First-principles data

With r2SCAN+rVV10, we obtain for InEuBS4 (No. 82) (remark: the magnetic order is undecided) a total magnetic moment of 7.0 μB/formula unit.

With HSE06+D3, we obtain for Mg3Se5I4 (No. 5) a total magnetic moment of 0.00 μB/formula unit.

With WC, we obtain for FeSbS (Pmn21) (remark: another spin order may be lower) a total magnetic moment of 0.60 μB/formula unit.

With r2SCAN+rVV10, we obtain for PtIrSnO6 (No. 8) (remark: another spin order may be lower) a total magnetic moment of 1.01 μB/formula unit.

With r²SCAN, we obtain for FeAmC2 (No. 38) a total magnetic moment of 4.85 μB/formula unit.

Calculations on KCdI3 (R3c) with vdW-DF3-opt2 yield a total magnetic moment of 0.00 μB/formula unit.

Calculations on CsSr2Cl5 (I-4m2) with r2SCAN+rVV10 yield a total magnetic moment of 0.00 μB/formula unit.

Calculations on lutetium phosphate (No. 121) with r²SCAN yield a total magnetic moment of 0.00 μB/formula unit.